First-principles data

We ran r²SCAN+rVV10 on YAgBr4 in C2/m and found that its silver 4d occupation number per atom is 9.9, its DOS-weighted average of E − E_VBM over occupied Ag 4d states is -2.27 eV, its yttrium 4d occupation number per atom is 1.7, its bromine 4p occupation number per atom is 5.4 and its DOS-weighted average of E − E_VBM over occupied Br 4p states is -2.79 eV.
We ran r2SCAN on intermetallic V2RhAl2 in I4/mmm, #139 and found that its vanadium 3d occupation number per atom is 4.0, its occupied V 3d band center relative to the Fermi level is -1.47 eV, its rhodium 4d occupation number per atom is 8.5, its occupied Rh 4d band center relative to the Fermi level is -3.18 eV, its aluminum 3p occupation number per atom is 2.2 and its occupied Al 3p band center relative to the Fermi level is -3.62 eV.
When lanthanum gold silicide (LaAuSi) in P-6m2, #187 is calculated with r2SCAN, the lanthanum 5d occupation number per atom is 2.0, the occupied La 5d band center relative to the Fermi level is -2.49 eV, the lanthanum 4f occupation number per atom is 0.2, the occupied La 4f band center relative to the Fermi level is -1.86 eV, the gold 5d occupation number per atom is 9.5 and the occupied Au 5d band center relative to the Fermi level is -5.33 eV.
We ran r2SCAN on intermetallic ZrRhIrZn in F-43m, #216 and found that its zirconium 4d occupation number per atom is 3.1, its occupied Zr 4d band center relative to the Fermi level is -3.43 eV, its rhodium 4d occupation number per atom is 8.4, its occupied Rh 4d band center relative to the Fermi level is -2.99 eV, its iridium 5d occupation number per atom is 8.2 and its occupied Ir 5d band center relative to the Fermi level is -3.13 eV.
We ran r2SCAN on Mg4(CN2)N2 in Pnma and found that its carbon 2p occupation number per atom is 2.0, its DOS-weighted average of E − E_VBM over occupied C 2p states is -6.87 eV, its nitrogen 2p occupation number per atom is 4.6 and its DOS-weighted average of E − E_VBM over occupied N 2p states is -3.12 eV.
When potassium lithium lead bromide (K2LiPbBr5) in Cmc2_1, #36 is calculated with r²SCAN+rVV10, the potassium 3p occupation number per atom is 6.0, the DOS-weighted average of E − E_VBM over occupied K 3p states is -12.13 eV, the lead 6s occupation number per atom is 2.0, the DOS-weighted average of E − E_VBM over occupied Pb 6s states is -6.38 eV, the lead 6p occupation number per atom is 1.4 and the bromine 4p occupation number per atom is 5.6.
We ran r2SCAN on YbPdAl2 in Cmcm and found that its ytterbium 5d occupation number per atom is 1.9, its occupied Yb 5d band center relative to the Fermi level is -3.25 eV, its ytterbium 4f occupation number per atom is 13.7, its occupied Yb 4f band center relative to the Fermi level is -0.28 eV, its palladium 4d occupation number per atom is 9.3 and its occupied Pd 4d band center relative to the Fermi level is -4.03 eV.
When Na2Er2B2TeO10 in P21/c is calculated with r2SCAN, the erbium 5d occupation number per atom is 1.2, the DOS-weighted average of E − E_VBM over occupied Er 5d states is -2.80 eV, the boron 2p occupation number per atom is 1.0, the DOS-weighted average of E − E_VBM over occupied B 2p states is -4.07 eV, the tellurium 5s occupation number per atom is 0.7 and the DOS-weighted average of E − E_VBM over occupied Te 5s states is -9.50 eV.
We ran r²SCAN+U on barium lanthanum titanium oxide (BaLaTi2O6) in P4/mmm, #123 and found that its barium 5p occupation number per atom is 5.9, its occupied Ba 5p band center relative to the Fermi level is -13.76 eV, its lanthanum 5d occupation number per atom is 1.1, its occupied La 5d band center relative to the Fermi level is -5.97 eV, its lanthanum 4f occupation number per atom is 0.2 and its occupied La 4f band center relative to the Fermi level is -4.73 eV.
When Cs3GeSe3 in C2/c is calculated with r²SCAN+rVV10, the cesium 5p occupation number per atom is 6.0, the DOS-weighted average of E − E_VBM over occupied Cs 5p states is -8.25 eV, the germanium 4s occupation number per atom is 1.3, the DOS-weighted average of E − E_VBM over occupied Ge 4s states is -8.61 eV, the germanium 4p occupation number per atom is 2.3 and the selenium 4p occupation number per atom is 5.0.
When intermetallic LaPt2Au4 in I4/mmm, #139 is calculated with r2SCAN, the lanthanum 5d occupation number per atom is 2.2, the occupied La 5d band center relative to the Fermi level is -3.78 eV, the lanthanum 4f occupation number per atom is 0.2, the occupied La 4f band center relative to the Fermi level is -3.23 eV, the platinum 5d occupation number per atom is 9.1 and the occupied Pt 5d band center relative to the Fermi level is -2.76 eV.
When ordered Sc1.5In0.5N in P6_3/mmc, #194 is calculated with r2SCAN, the nitrogen 2p occupation number per atom is 4.2 and the occupied N 2p band center relative to the Fermi level is -4.05 eV.